DFT results

DFT (PBEsol) run on scandium oxide Sc2O3 (R-3c, rhombohedral) finished: unit cell volume (hexagonal axes) = 345.2 Å³, number of formula units Z = 6, volume per atom = 11.51 Å³
MACE-MPA-0 (machine-learned potential) run on GeTe2O6 (P21/c) finished: cell volume V (Z = 2) = 287.8 Å³